Calculated properties

When electrons in VSbO5 in C2/c is calculated with r²SCAN with spin–orbit coupling, the thermopower at 900 K for a doping level of 1e+18 cm⁻³ is -674 uV/K, the thermopower at 900 K for a doping level of 1e+19 cm⁻³ is -476 uV/K, the thermopower at 900 K for a doping level of 1e+20 cm⁻³ is -280 uV/K and the thermopower at 900 K for a doping level of 1e+21 cm⁻³ is -106 uV/K.

When Ti8Co3Al4 in P-4m2 is calculated with r²SCAN, the saturation magnetic polarisation Js is 0.26 T and the spin polarisation at the Fermi level is -7 %.

We ran r²SCAN on Ca2LaAu2 in Pmmn and found that its plasma frequency ωp is 2.86 eV, its root-mean-square Fermi velocity is 3.46 ×10⁵ m/s, its λ × ρ0 is 22.6 ×10⁻¹⁶ Ω m², its smallest principal plasma frequency is 2.07 eV, its ωp,max is 3.20 eV and its ρ × λ (best axis) is 18.2 ×10⁻¹⁶ Ω m².

We ran r²SCAN on Sb3 Zr4 in I-43d, cubic and found that its plasma frequency ωp is 2.54 eV, its root-mean-square Fermi velocity is 2.85 ×10⁵ m/s and its λ × ρ0 is 22.9 ×10⁻¹⁶ Ω m².

We ran r²SCAN+rVV10 on the (110) facet of I2 K2 Rb1 in P4/nmm, tetragonal and found that its work function Φ is 1.90 eV.

We ran r²SCAN on In4 Ni1 Rh1 Sr2 in Amm2, orthorhombic and found that its elastic stiffness C11 is 102 GPa, its elastic stiffness C12 is 58.0 GPa, its elastic stiffness C13 is 31.3 GPa, its elastic stiffness C22 is 103 GPa, its elastic stiffness C23 is 37.4 GPa and its elastic stiffness C33 is 57.3 GPa.

When the (110) facet of sulvanite-type Cu3TaS4 (terminated by a half layer of Cu2S2, with CuTaS2 beneath, from the bulk band edges) is calculated with r²SCAN, the surface electron affinity is 2.86 eV.

When MgZn3O4 in Cm is calculated with r²SCAN, the hole Fröhlich coupling constant is 2.7 and the electron Fröhlich coupling constant is 0.94.

When In1 Sc1 Te3 in Cmc21, orthorhombic is calculated with r²SCAN+rVV10, the calculated electronic band gap is 0.75 eV.

When ordered Sc0.25Al0.75N in Amm2, orthorhombic is calculated with HSE06+BSE, the Eb^exc of the direct-exciton ground state is 0.292 eV and the BSE refractive index at 589 nm is 2.370.

We ran r²SCAN+U on O7 Ti4 in P1, triclinic and found that its maximum atomic magnetic moment μ_max is 0.62 μB, its saturation magnetic polarisation Js is 0.00 T and its energy of the lowest non-ferromagnetic order relative to the ferromagnetic state is -2 meV per magnetic atom.

When Rh1 S4 Y6 in Cmcm, orthorhombic is calculated with r²SCAN, the elastic stiffness C44 is 36.3 GPa, the elastic stiffness C55 is 42.9 GPa and the elastic stiffness C66 is 65.7 GPa.